Computed values

monoclinic C6H12O4 (P2/c) by r2SCAN+rVV10 shifted to the HSE06 gap => static index of refraction (electronic only) 1.57, electronic dielectric constant 2.46, n(589 nm) 1.58, zero-frequency electronic birefringence Δn(0) 0.086, birefringence at 589 nm 0.090, Abbe number (ν_d) 78
orthorhombic Fr2RhO3 (Cmcm) by r2SCAN+rVV10 shifted to the HSE06 gap => static index of refraction (electronic only) 1.88, electronic dielectric constant 3.52, n(589 nm) 2.24, zero-frequency electronic birefringence Δn(0) 0.296, birefringence at 589 nm 1.231, optical absorption edge at 1 μm⁻¹ (direct transitions only) 2.07 eV
monoclinic VO2F (vanadium dioxide fluoride) (Cc) by r2SCAN shifted to the HSE06 gap => static index of refraction (electronic only) 2.17, electronic dielectric constant 4.70, n(589 nm) 2.27, zero-frequency electronic birefringence Δn(0) 0.164, birefringence at 589 nm 0.167, Abbe number (ν_d) 15
rhombohedral Li4Pm3TmTe8 (R-3m) by r2SCAN+rVV10 shifted to the HSE06 gap => static index of refraction (electronic only) 2.80, electronic dielectric constant 7.86, n(589 nm) 3.26, zero-frequency electronic birefringence Δn(0) 0.131, birefringence at 589 nm 0.272, optical absorption edge at 1 μm⁻¹ (direct transitions only) 2.58 eV